First-principles data

Q: What does r2SCAN give for La6InSn [P4/mmm]?
A: The field gradient Vzz (In) is -0.38 ×10²¹ V/m², the field gradient's asymmetry (In) is 0.00, the quadrupole coupling size (In) is 7.05 MHz, the highest NQR line (In) is 1.18 MHz, the field gradient Vzz (Sn) is 0.21 ×10²¹ V/m² and the field gradient's asymmetry (Sn) is 0.00.

Task: estimate the r2SCAN result for La6InBi [P4/mmm].
Answer: field gradient Vzz (In) -2.00 ×10²¹ V/m², field gradient's asymmetry (In) 0.00, quadrupole coupling size (In) 37.3 MHz, highest NQR line (In) 6.22 MHz, field gradient Vzz (Bi) -2.41 ×10²¹ V/m² and field gradient's asymmetry (Bi) 0.00

Task: estimate the r2SCAN result for Mg3RhPd2Ga3 [P-62m].
Answer: field gradient Vzz (Ga) -6.42 ×10²¹ V/m², field gradient's asymmetry (Ga) 0.56, quadrupole coupling size (Ga) 26.5 MHz and highest NQR line (Ga) 13.9 MHz

Task: estimate the r2SCAN result for Sc5Mg2Rh2Pd [P4/mbm].
Answer: field gradient Vzz (Pd) -2.01 ×10²¹ V/m², field gradient's asymmetry (Pd) 0.00, quadrupole coupling size (Pd) 32.1 MHz and highest NQR line (Pd) 9.64 MHz

Q: What does r2SCAN+U give for MgAlCrO4 [Imma]?
A: The field gradient Vzz (Mg) is 0.38 ×10²¹ V/m², the field gradient's asymmetry (Mg) is 0.29, the quadrupole coupling size (Mg) is 1.84 MHz, the highest NQR line (Mg) is 0.543 MHz, the field gradient Vzz (Al) is -0.69 ×10²¹ V/m² and the field gradient's asymmetry (Al) is 0.87.

Q: What does r2SCAN+rVV10 give for AmBrCl [Pnma]?
A: The field gradient Vzz (Br) is -5.34 ×10²¹ V/m², the field gradient's asymmetry (Br) is 0.05, the quadrupole coupling size (Br) is 39.9 MHz, the highest NQR line (Br) is 19.9 MHz, the field gradient Vzz (Cl) is 2.64 ×10²¹ V/m² and the field gradient's asymmetry (Cl) is 0.14.

Task: estimate the r2SCAN result for Ta5Nb [Cmmm].
Answer: field gradient Vzz (Nb) 0.77 ×10²¹ V/m², field gradient's asymmetry (Nb) 0.10, quadrupole coupling size (Nb) 5.98 MHz and highest NQR line (Nb) 0.996 MHz

Task: estimate the r2SCAN result for ZrCuP [P4/nmm].
Answer: field gradient Vzz (Zr) 0.16 ×10²¹ V/m², field gradient's asymmetry (Zr) 0.00, quadrupole coupling size (Zr) 0.663 MHz, highest NQR line (Zr) 0.199 MHz, field gradient Vzz (Cu) 0.38 ×10²¹ V/m² and field gradient's asymmetry (Cu) 0.00

Q: What does r2SCAN+U give for MnTaO4 [P2/c]?
A: The field gradient Vzz (Mn) is 5.31 ×10²¹ V/m², the field gradient's asymmetry (Mn) is 0.10, the quadrupole coupling size (Mn) is 42.4 MHz, the highest NQR line (Mn) is 12.7 MHz, the field gradient Vzz (Ta) is 19.8 ×10²¹ V/m² and the field gradient's asymmetry (Ta) is 0.37.

Q: What does r2SCAN give for NbS [P-6m2]?
A: The field gradient Vzz (Nb) is 3.37 ×10²¹ V/m², the field gradient's asymmetry (Nb) is 0.00, the quadrupole coupling size (Nb) is 26.1 MHz, the highest NQR line (Nb) is 4.35 MHz, the field gradient Vzz (S) is 0.89 ×10²¹ V/m² and the field gradient's asymmetry (S) is 0.00.

Task: estimate the r2SCAN result for Ba2SnS3F2 [Pnma].
Answer: field gradient Vzz (F) 0.167 ×10²¹ V/m² and field gradient's asymmetry (F) 0.96

Q: What does r2SCAN+rVV10 give for Tl5LaBr8 [I-4]?
A: The field gradient Vzz (La) is 0.65 ×10²¹ V/m², the field gradient's asymmetry (La) is 0.00, the quadrupole coupling size (La) is 3.24 MHz and the highest NQR line (La) is 0.695 MHz.

Task: estimate the r2SCAN+U result for CuGaCrO4 [P4122].
Answer: field gradient Vzz (Cu) -22.8 ×10²¹ V/m², field gradient's asymmetry (Cu) 0.02, quadrupole coupling size (Cu) 121 MHz, highest NQR line (Cu) 60.6 MHz, field gradient Vzz (Ga) 2.51 ×10²¹ V/m² and field gradient's asymmetry (Ga) 0.61

Task: estimate the r2SCAN+rVV10 result for La4PNTe2 [P2/m].
Answer: field gradient Vzz (P) 0.63 ×10²¹ V/m², field gradient's asymmetry (P) 0.22, field gradient Vzz (N) -0.66 ×10²¹ V/m², field gradient's asymmetry (N) 0.10, quadrupole coupling size (N) 0.325 MHz and highest NQR line (N) 0.252 MHz

Task: estimate the r2SCAN result for Ni(IO3)2 [P21].
Answer: field gradient Vzz (Ni) 0.71 ×10²¹ V/m², field gradient's asymmetry (Ni) 0.28, quadrupole coupling size (Ni) 2.78 MHz and highest NQR line (Ni) 1.41 MHz

Q: What does r2SCAN give for AgRhS2 [R-3m]?
A: The field gradient Vzz (Ag) is -20.9 ×10²¹ V/m², the field gradient's asymmetry (Ag) is 0.00, the field gradient Vzz (Rh) is 5.02 ×10²¹ V/m², the field gradient's asymmetry (Rh) is 0.00, the field gradient Vzz (S) is 1.87 ×10²¹ V/m² and the field gradient's asymmetry (S) is 0.00.